First-principles data

| crystal | space group | case | method | remark | result |
|---|---|---|---|---|---|
| BaPb2As2 | R-3m | - | r2SCAN+rVV10 | - | volume 32 Å³/atom |
| luneburgite Mg$_3$[BPO$_4$(OH)$_3$]$_2$·6H$_2$O | - | electrons in the conduction band | r2SCAN with spin–orbit coupling | - | Seebeck coefficient at 600 K (doping 1e+18 per cm³) -500 μV/K; Seebeck coefficient at 600 K (doping 1e+19 per cm³) -304 μV/K; Seebeck coefficient at 600 K (doping 1e+20 per cm³) -128 μV/K |
| Sr2TiO3F2 | P4/nmm | N on O's site, site 4f at 0.75 0.25 0.29 | r2SCAN with HSE06 band edges | further charges may be stable | transition level above valence band (0/-1) 1.84 eV; transition level below conduction band (0/-1) 2.12 eV |
| monoclinic Ti$_4$N$_3$SO | #8 | +1.6% (001) biaxial strain | r2SCAN meta-GGA | - | volume 12 Å³/atom |
| Na₂UMoO₆ | P2₁/c | - | HSE06 hybrid DFT | - | sizes of the largest moments within atomic spheres (Mo) 1.02 μB; sizes of the largest moments within atomic spheres (U) 0.18 μB |
| hexagonal Gd$_3$Pt$_5$ | #189 | - | r2SCAN meta-GGA | - | electrons per atom (filled shells, Gd 5d) 2.0; band centre from the Fermi level (filled shells, Gd 5d) -3.36 eV; electrons per atom (filled shells, Gd 4f) 7.1; band centre from the Fermi level (filled shells, Gd 4f) -5.22 eV; electrons per atom (filled shells, Pt 5d) 9.0; band centre from the Fermi level (filled shells, Pt 5d) -3.37 eV |
| monoclinic LiSrNp$_2$O$_8$ | #12 | - | r2SCAN meta-GGA | - | theoretical band gap with spin-orbit coupling 0.00 eV |
| ZrTc4Ge2 | R-3m | - | r2SCAN meta-GGA | - | energy of formation -0.2 eV/atom |
| tetragonal Zr$_5$Si$_2$Sb | #140 | - | r2SCAN meta-GGA | - | states at the Fermi level 0.81 per eV per atom |
| tetragonal CaPd$_9$Hg$_2$ | #139 | - | r2SCAN meta-GGA | - | bulk modulus 138 GPa |
| Ge2S3 | Pnma | - | r2SCAN with spin–orbit coupling | The undoped crystal's own electrons and holes change the coefficient by 10 μV/K or more up to 10¹⁹ per cm³ at 600 K and up to 10¹⁹ at 900 K, and the second set's often at heavier doping and lower temperature too. Those values, of which some even have their sign reversed, hang on the gap, and on giving electrons and holes the same relaxation time. r2SCAN usually makes a gap too narrow. HSE06 gives these bands a gap of 0.99 eV | undoped Seebeck coefficient (c, 300 K) -177 μV/K; undoped Seebeck coefficient (c, 600 K) -170 μV/K; undoped Seebeck coefficient (c, 900 K) -161 μV/K |
| monoclinic Rb$_2$K$_3$TcO$_6$ | #12 | - | r2SCAN meta-GGA | - | distance to the next valence band 0.00 eV |
| tetragonal Hf$_2$NbTe | #123 | - | r2SCAN meta-GGA | - | unscreened plasma energy of free electrons 4.19 eV; least unscreened plasma energy over polarisations 3.29 eV; lowest plasmon 13.68 eV; plasmonic quality −ε1/ε2 at 633 nm 0.11; sunlight absorbed by an opaque piece 44 %; daylight through a 10 nm film 27 % |
| rhombohedral MnPtO$_3$ | #148 | - | RS-DDH | - | net moment 0.0 μB/atom |
| cubic HfPdAgAl | #216 | under 10 GPa | DFT-LDA | without LO-TO splitting | top optical phonon 260 cm-1 |
| orthorhombic Zr$_2$AgIn$_5$ | #55 | - | r2SCAN meta-GGA | - | nearest neighbours (Ag–In) 2.98 Å; nearest neighbours (Zr–In) 3.06 Å |
| tetragonal Sc$_5$Ag | #123 | - | r2SCAN meta-GGA | - | mean Bader basin volume (Sc) 20.9 Å³; mean Bader basin volume (Ag) 30.6 Å³ |
| orthorhombic NaAuO$_2$ | #63 | absolute temperature 300 K | r2SCAN meta-GGA | - | lattice thermal conductivity (a) 2.0 W/(m K); lattice thermal conductivity (b) 2.7 W/(m K); lattice thermal conductivity (c) 13 W/(m K) |
| monoclinic AsOF | #4 | (010) in-plane biaxial strain of +1%, no out-of-plane cell relaxation | HSE06+BSE | - | binding energy of the lowest direct exciton 1.281 eV; energy of the lowest bright exciton 4.367 eV; refractive index at 589 nm with excitons 1.940 |
| monoclinic NaSr$_2$Pd | #12 | - | r2SCAN meta-GGA | - | theoretical band gap 0.0 eV |
| a-Si$_{0.68}$Al$_{0.22}$Sc$_{0.1}$O$_{1.84}$ | - | - | a learned potential | - | density 2.406 g/cm³; number density 69.782 atoms/nm³; mean coordination of the cations 4.199 |
| monoclinic C$_{15}$H$_{13}$BrO$_3$S | #4 | - | r2SCAN+rVV10 | - | distance to the next valence band 0.00 eV |
| ZrRhNiZn | F-43m | - | r2SCAN+rVV10 | - | volume 15 Å³/atom |
| ScCmGe2O7 | C2 | - | r2SCAN meta-GGA | - | mean electron mass 0.43 m_e |
| wurtzite BAs | P63mc | - | HSE06 with spin–orbit coupling | - | undoped Seebeck coefficient (900 K) -207 μV/K |
| trigonal Ag$_3$Mg$_2$SbO$_6$ | #151 | - | r2SCAN meta-GGA | signs depend on the cell's orientation | electrons' part of the Pockels coefficient (r22) 0.00 pm/V; electrons' part of the Pockels coefficient (r41) 0.00 pm/V |
| hexagonal Hf$_3$IrAu$_2$Al$_3$ | #189 | - | r2SCAN meta-GGA | - | elastic constant (C11) 245 GPa; elastic constant (C12) 106 GPa; elastic constant (C13) 128 GPa; elastic constant (C33) 248 GPa; elastic constant (C44) 105 GPa |
| tetragonal Mg$_2$CdZn$_2$Se$_5$ | #119 | - | an optimally tuned hybrid (PBE-based) | - | tuned share of exact exchange at short range 34.5 %; spread of the Wannier function that it's tuned on 2.91 Å² |
| orthorhombic Pa$_3$SiN$_6$ | #36 | - | r2SCAN shifted to the HSE06 gap | - | refractive index at long wavelengths 3.50; electronic permittivity 12.2; refractive index at 589 nm 2.74; birefringence at long wavelengths 0.454; birefringence at 589 nm 0.190; onset of direct absorption at 1 per μm 0.77 eV |
| Sc2InAlC | P4/mmm | - | r2SCAN meta-GGA | - | absorption of a small sphere in water (400 to 700 nm) 14 μm²/μm³; absorption of a small sphere in water (700 to 1350 nm) 5.0 μm²/μm³ |
| monoclinic CdZn$_2$PBr$_3$ | #6 | - | r2SCAN+rVV10 | - | gap slope with pressure 10.7 meV/GPa; theoretical gap slope with log volume -0.30 eV; theoretical least direct gap slope with log volume -0.30 eV; hydrostatic bulk modulus 28.4 GPa |
| cotunnite (PbCl$_2$) | #62 | holes | r2SCAN with spin–orbit coupling | - | Seebeck coefficient at 900 K (doping 1e+18 per cm³) 844 μV/K; Seebeck coefficient at 900 K (doping 1e+19 per cm³) 645 μV/K; Seebeck coefficient at 900 K (doping 1e+20 per cm³) 447 μV/K; Seebeck coefficient at 900 K (doping 1e+21 per cm³) 253 μV/K |